DFT results

O4 Ta1 Ti1 (Cmmm)
functional: r²SCAN+U
unit cell volume (12 atoms): 137.5 Å³

MnB₂ (manganese diboride) (P6/mmm)
functional: DFT-PBEsol
remark: not the ground state
unit cell volume (3 atoms): 22.19 Å³

cubic strontium thorate
functional: DFT-HSE06
unit cell volume (5 atoms): 93.20 Å³
volume per atom: 18.64 Å³

HfNbS4 (P-3m1)
functional: rVV10
unit cell volume: 255.7 Å³
number of atoms in the cell: 12
volume per atom: 21.31 Å³